Computed values

According to r2SCAN, LaIr4Sn12 (Im-3) has a cell volume of 837.1 Å³ and a number of formula units Z of 2.

According to r2SCAN+rVV10, C6H14F4N2O2Zr (P-1) has a conventional cell volume of 506.3 Å³, a number of atoms in the cell of 58 and a volume per atom of 8.730 Å³.

At the r2SCAN+rVV10 level, In2GaB6 (R-3m) shows a cell volume (hexagonal axes, 27 atoms) of 294.0 Å³.

At the r2SCAN+D3(BJ) level, SrCu2Sn2 (C2/m) shows a unit cell volume of 218.5 Å³ and a number of formula units Z of 2.

According to r2SCAN, ThNi2Ge2 (I4/mmm) has a cell volume V (Z = 2) of 167.6 Å³.

At the r2SCAN level, CePm2PN5 (I4/mcm) shows a unit cell volume (Z = 4) of 472.0 Å³.

At the r2SCAN level, TlTi2TaS6 (P-31m) shows a volume of the conventional unit cell (Z = 1) of 241.4 Å³ and a volume per atom of 24.14 Å³.

According to LDA, gallium(II) sulfide (R-3m) has a conventional cell volume (hexagonal axes) of 250.3 Å³, a number of atoms in the cell of 12 and a volume per atom of 20.86 Å³.

At the r2SCAN level, SrCa3Cl8 (Pm-3m) shows a unit-cell volume of 311.2 Å³ and a number of formula units Z of 1.

According to PET-OMat-S (machine-learned potential), Pt2Al9 (P2_1/c) has a cell volume V (Z = 2) of 368.1 Å³ and a volume per atom of 16.73 Å³.

At the r2SCAN level, SnPbSi2Ge4 (Cm) shows a conventional cell volume of 404.8 Å³ and a number of atoms in the cell of 16.

According to PET-OMat-S (machine-learned potential), antifluorite lithium telluride has a unit cell volume of 276.1 Å³ and a number of formula units Z of 4.

According to r2SCAN+SOC, La2W4SiGe3C2 (I4mm) has a cell volume (24 atoms) of 403.7 Å³ and a volume per atom of 16.82 Å³.

According to LDA, Ni2CuAl3 (Cmmm) has a unit cell volume of 139.2 Å³, a number of formula units Z of 2 and a volume per atom of 11.60 Å³.

At the r2SCAN level, NdGeSbO6 (P312) shows a volume of the unit cell (9 atoms) of 116.1 Å³.

At the PET-MAD-S 1.6 (machine-learned potential) level, La4H11F (Cm) shows a cell volume V (Z = 2) of 399.2 Å³.

According to PBEsol, NaTl-type LiCd (Fd-3m) has a conventional cell volume of 289.1 Å³ and a number of formula units Z of 8.

At the PBE+D3 level, zinc chromite (Fd-3m) shows a unit cell volume (Z = 8) of 577.9 Å³ and a volume per atom of 10.32 Å³.

At the SOGGA level, strontium trisulfide (Aea2) shows a volume of the unit cell (16 atoms) of 378.1 Å³.

At the r2SCAN+D3(BJ)-ATM level, C10H6Te2 (P-1) shows a unit-cell volume of 459.1 Å³ and a number of atoms in the cell of 36.

According to PET-OMAD-S (machine-learned potential), NbW3Mo6 (P2_1/m) has a unit cell volume (20 atoms) of 312.6 Å³.

According to PBEsol, Nb7Cr (Cmmm) has a conventional cell volume of 267.6 Å³ and a number of formula units Z of 2.

At the PET-OMat-S (machine-learned potential) level, Ta2WVC2 (Pm) shows a cell volume V of 77.30 Å³ and a number of atoms in the cell of 6.

At the r2SCAN level, MgCdHg4Zn2Te8 (Cm) shows a cell volume V of 1073 Å³ and a number of formula units Z of 2.

At the r2SCAN level, Ag3Au7Al2 (P-1) shows a unit cell volume of 219.0 Å³ and a number of atoms in the cell of 12.

According to r2SCAN, Zr2In3 (P4/m) has a unit-cell volume of 221.6 Å³ and a number of formula units Z of 2.

According to optB86b-vdW, Ir4GeSi (R-3m) has a unit-cell volume (hexagonal axes) of 277.7 Å³, a number of formula units Z of 3 and a volume per atom of 15.43 Å³.

At the TM level, hexagonal molybdenum phosphide shows a cell volume V of 28.43 Å³ and a number of formula units Z of 1.

According to LDA, Mo2Ge (I4/mmm) has a unit-cell volume of 88.52 Å³ and a number of atoms in the cell of 6.

At the PBE level, La2SbF2Cl (P4mm) shows a unit cell volume (Z = 1) of 135.7 Å³ and a volume per atom of 22.61 Å³.

At the r2SCAN+U level, Fe3AsO6 (P1) shows a volume of the unit cell of 103.0 Å³, a number of formula units Z of 1 and a volume per atom of 10.30 Å³.

According to AM05, Pd4GeTi (P-6m2) has a conventional cell volume of 88.03 Å³ and a number of atoms in the cell of 6.